First-principles data

[SOGGA11] MgZrS₂ (P6₃/mmc): compression modulus = 102 GPa
[r2SCAN meta-GGA] BaAgAuF₆ (C2), shear strain of +6.75% between the [001] and [010] directions: energy relative to the unstrained structure = 0.323 meV atom⁻¹, shear stress = 0.105 GPa